Computed values

We ran PBE0 on the V_Ir⁰ defect in IrFr₄O₄ (space group C2/m) (simulation box of 36 atoms) (remark: not the ground state) and found that its calculated HOMO-LUMO gap is 0.531 eV, its net spin magnetisation per cell is 7 μ_B and its maximum spin magnetic moment on a single atom is 0.988 μ_B. We ran HSE on the Cr_Zn defect in ZnGeO₃ ilmenite (1 in every 8 substituted) and found that its calculated HOMO-LUMO gap is 0.817 eV, its net spin magnetisation per cell is 4 μ_B and its maximum spin magnetic moment on a single atom is 3.652 μ_B. When W substituting for Al in Ti4AlN3 (space group P63/mmc) (12.5% W) is calculated with HSE, the calculated HOMO-LUMO gap is 0.000 eV. We ran r²SCAN+rVV10 on the As_Se defect in ordered WSe₀.₅Te₁.₅ (space group P3̄m1) (1 in every 8 substituted) (remark: doubtful: the moment doesn't fit the electron count, so bands are partly filled on this k-mesh) and found that its calculated HOMO-LUMO gap is 0.000 eV.